Within r²SCAN, WNb (P4/nmm) is found to have a colour CIELAB (L*) of 80, a colour CIELAB (a*) of 1, a colour CIELAB (b*) of 2 and a colour CIELAB (C*) of 2.

Au6PdMg5 (Immm) was studied in r²SCAN, where its colour CIELAB (L*) equals 90, its colour CIELAB (a*) equals -1, its colour CIELAB (b*) equals 1 and its colour CIELAB (C*) equals 2.

Within r²SCAN, In3BaGe2 (C2/m) is found to have a colour CIELAB (L*) of 82, a colour CIELAB (a*) of -1, a colour CIELAB (b*) of -2 and a colour CIELAB (C*) of 2.

Sr3Zn3Bi (P63/m) was studied in r²SCAN, where its colour CIELAB (L*) equals 77, its colour CIELAB (a*) equals 2, its colour CIELAB (b*) equals 3 and its colour CIELAB (C*) equals 4.

Within r²SCAN, Ba2AgZn (P4/mmm) is found to have a colour CIELAB (L*) of 67, a colour CIELAB (a*) of 2, a colour CIELAB (b*) of -14 and a colour CIELAB (C*) of 14.

Within r²SCAN, Ga5Mg7 (C2/m) is found to have a colour CIELAB (L*) of 94, a colour CIELAB (a*) of 0.00, a colour CIELAB (b*) of 0.00 and a colour CIELAB (C*) of 0.00.

Hf3Y5N8 (R-3m) was studied in r²SCAN, where its colour CIELAB (L*) equals 57, its colour CIELAB (a*) equals 60, its colour CIELAB (b*) equals 30 and its colour CIELAB (C*) equals 67.

Al8RhY2 (P4/mmm) was studied in r²SCAN, where its colour CIELAB (L*) equals 79, its colour CIELAB (a*) equals 1, its colour CIELAB (b*) equals -4 and its colour CIELAB (C*) equals 4.

Al3AgY (I4mm) was studied in r²SCAN, where its colour CIELAB (L*) equals 80, its colour CIELAB (a*) equals 2, its colour CIELAB (b*) equals 0.00 and its colour CIELAB (C*) equals 2.

Al9Zn2Ca3 (Immm) was studied in r²SCAN, where its colour CIELAB (L*) equals 84, its colour CIELAB (a*) equals 1, its colour CIELAB (b*) equals -3 and its colour CIELAB (C*) equals 3.

Within r²SCAN, Al2RhSr (Cmcm) is found to have a colour CIELAB (L*) of 76, a colour CIELAB (a*) of 5, a colour CIELAB (b*) of 14 and a colour CIELAB (C*) of 15.

BeW2B (Amm2) was studied in r²SCAN, where its colour CIELAB (L*) equals 74, its colour CIELAB (a*) equals 2, its colour CIELAB (b*) equals -1 and its colour CIELAB (C*) equals 2.

IrRhLa (Imma) was studied in r²SCAN, where its colour CIELAB (L*) equals 82, its colour CIELAB (a*) equals 3, its colour CIELAB (b*) equals 9 and its colour CIELAB (C*) equals 9.

Within r²SCAN, Pd2TbGe (Pnma) is found to have a colour CIELAB (L*) of 78, a colour CIELAB (a*) of -2, a colour CIELAB (b*) of 7 and a colour CIELAB (C*) of 7.

Mo5Ta4Hf (P4/mmm) was studied in r²SCAN, where its colour CIELAB (L*) equals 76, its colour CIELAB (a*) equals 2, its colour CIELAB (b*) equals 3 and its colour CIELAB (C*) equals 4.

MgHf3Mn2 (P4/mmm) was studied in r²SCAN, where its colour CIELAB (L*) equals 79, its colour CIELAB (a*) equals 2, its colour CIELAB (b*) equals 2 and its colour CIELAB (C*) equals 3.